When BiThTe (No. 129) is calculated with r²SCAN+rVV10, from the Fermi surface, the average unscreened plasma frequency is 4.32 eV.
We ran r²SCAN+rVV10, from the Fermi surface on ZrTa<sub>2</sub>S<sub>6</sub> (No. 12) and found that its average unscreened plasma frequency is 3.64 eV.
We ran r²SCAN, from the Fermi surface on Ta<sub>2</sub>CN (No. 123) and found that its average unscreened plasma frequency is 9.39 eV.
We ran r²SCAN, from the Fermi surface on Th<sub>3</sub>ZrNi<sub>4</sub> (No. 25) and found that its average unscreened plasma frequency is 3.25 eV.
We ran r²SCAN+rVV10, from the Fermi surface on SbS<sub>2</sub> (No. 227) and found that its average unscreened plasma frequency is 3.40 eV.
We ran r²SCAN, from the Fermi surface on Sc3HfN4 (Cmmm) and found that its average unscreened plasma frequency is 5.15 eV.
When YRu<sub>2</sub>Si<sub>2</sub> (No. 139) is calculated with r²SCAN+rVV10, from the Fermi surface, the average unscreened plasma frequency is 4.76 eV.
We ran r²SCAN, from the Fermi surface on Cu₄NdSi₂ (Cmmm) and found that its average unscreened plasma frequency is 5.99 eV.
When B2 IrAl (Pm-3m) is calculated with r²SCAN, from the Fermi surface, the average unscreened plasma frequency is 4.38 eV.
We ran r²SCAN+rVV10, from the Fermi surface on rhombohedral molybdenum diboride and found that its average unscreened plasma frequency is 6.30 eV.
We ran r²SCAN+rVV10, from the Fermi surface on Er15Ga2Si14 (Imm2) and found that its average unscreened plasma frequency is 3.33 eV.
We ran r²SCAN, from the Fermi surface on tungsten semicarbide (No. 60) and found that its average unscreened plasma frequency is 4.97 eV.
When InTe3 (Im-3m) is calculated with r²SCAN+rVV10, from the Fermi surface, the average unscreened plasma frequency is 7.65 eV.
When W<sub>3</sub>MoC<sub>3</sub> (No. 186) is calculated with r²SCAN, from the Fermi surface, the average unscreened plasma frequency is 3.23 eV.